Computed values

| Formula | Space group | System | Method | Remark | Formation energy with Fermi level in mid gap [eV] |
|---|---|---|---|---|---|
| BaZn(BO₃)F | P6̄ | chlorine substitutional on oxygen, in the growth that favours it most | r²SCAN with HSE06 band edges | - | 2.68 |
| RbLiHfS₃ | Cmcm | missing lithium atom, in the growth that favours it most | r²SCAN with HSE06 band edges | further charges may be stable | 0.19 |
| NaYRuH6 | F-43m | interstitial Y, in the growth that favours it most | r²SCAN with HSE06 band edges | further charges may be stable | -0.73 |
| Zn₃O(SO₄)₂ | P2₁/m | missing zinc atom, site 2e at 0.37 0.25 0.26, in the growth that favours it most | r²SCAN with HSE06 band edges | further charges may be stable | 1.35 |
| AgInTeS | Cc | Sn on In's site, in the growth that favours it most | r²SCAN+rVV10 with HSE06 band edges | - | 0.44 |
| chalcopyrite ZnSnSb₂ | - | vanadium substitutional on tin, in the growth that favours it most | r²SCAN+rVV10 with HSE06 band edges | further charges may be stable | 1.22 |
| AgGaTeSe | Cc | tellurium on the selenium site, in the growth that favours it most | r²SCAN+rVV10 with HSE06 band edges | - | 0.03 |
| 1T-ZrS2 | P-3m1 | Nb on Zr's site, in the growth that favours it most | r²SCAN+rVV10 with HSE06 band edges | - | 0.55 |
| CdSnAsP | I2₁2₁2₁ | nickel substitutional on tin, in the growth that favours it most | r²SCAN+rVV10 with HSE06 band edges | - | 2.18 |
| HfI4 | C2/c | I vacancy, site 8f at 0.05 0.37 0.12, in the growth that favours it most | r²SCAN+rVV10 with HSE06 band edges | - | 0.78 |
| NaBa₄Sb₃O₁₂ | Im3̄m | missing sodium atom, in the growth that favours it most | r²SCAN with HSE06 band edges | further charges may be stable | 0.97 |
| y-Y₂Si₂O₇ | - | aluminum substitutional on silicon, site 2e at 0.15 0.25 0.57, in the growth that favours it most | r²SCAN with HSE06 band edges | further charges may be stable | 0.11 |
| GeS2 | P42/nmc | Cl on S's site, in the growth that favours it most | r²SCAN+rVV10 with HSE06 band edges | - | 1.10 |
| devitrite (Na₂Ca₃Si₆O₁₆) | - | nitrogen substitutional on oxygen, site 2i at 0.28 0.02 0.54, in the growth that favours it most | r²SCAN with HSE06 band edges | - | 1.99 |
| KTaP₂O₆(P₂O₇) | P2₁2₁2₁ | barium substitutional on potassium, in the growth that favours it most | r²SCAN with HSE06 band edges | further charges may be stable | -1.34 |
| CaGa₂S₄ | Fddd | gallium on the calcium site, site 8a at 0.12 0.12 0.12, in the growth that favours it most | r²SCAN with HSE06 band edges | - | 1.23 |